Computed values

Y2O2(O2) (C2/m, no. 12), hole-type charge carriers
functional: HSE06 with spin–orbit coupling
900 K Seebeck coefficient when doped to 1e+18 carriers per cubic centimeter: 846 μV K⁻¹
900 K Seebeck coefficient when doped to 1e+19 carriers per cubic centimeter: 648 μV K⁻¹
900 K Seebeck coefficient when doped to 1e+20 carriers per cubic centimeter: 449 μV K⁻¹
900 K Seebeck coefficient when doped to 1e+21 carriers per cubic centimeter: 254 μV K⁻¹

potassium lutetium sulfide (R-3m, no. 166), hole-type charge carriers
functional: r²SCAN with spin–orbit coupling
900 K Seebeck coefficient when doped to 1e+18 carriers per cubic centimeter: 698 μV K⁻¹
900 K Seebeck coefficient when doped to 1e+19 carriers per cubic centimeter: 500 μV K⁻¹
900 K Seebeck coefficient when doped to 1e+20 carriers per cubic centimeter: 306 μV K⁻¹
900 K Seebeck coefficient when doped to 1e+21 carriers per cubic centimeter: 138 μV K⁻¹

TaSiAs (P4/nmm), electrons
functional: HSE06 with spin–orbit coupling
900 K Seebeck coefficient when doped to 1e+18 carriers per cubic centimeter: 0 μV K⁻¹
900 K Seebeck coefficient when doped to 1e+19 carriers per cubic centimeter: 0 μV K⁻¹
900 K Seebeck coefficient when doped to 1e+20 carriers per cubic centimeter: -1 μV K⁻¹
900 K Seebeck coefficient when doped to 1e+21 carriers per cubic centimeter: -12 μV K⁻¹

BaSb2Xe5F22 (Fmmm, no. 69), electrons in the conduction band
functional: r²SCAN with spin–orbit coupling
900 K Seebeck coefficient when doped to 1e+18 carriers per cubic centimeter: -671 μV K⁻¹
900 K Seebeck coefficient when doped to 1e+19 carriers per cubic centimeter: -473 μV K⁻¹
900 K Seebeck coefficient when doped to 1e+20 carriers per cubic centimeter: -276 μV K⁻¹
900 K Seebeck coefficient when doped to 1e+21 carriers per cubic centimeter: -85 μV K⁻¹